{"formula": "LiO3Sb", "sg": "Pnna, No. 52", "xc": "r2SCAN", "remark": "without LO-TO splitting", "maximum zone-center phonon frequency (no LO-TO splitting) [cm-1]": 783}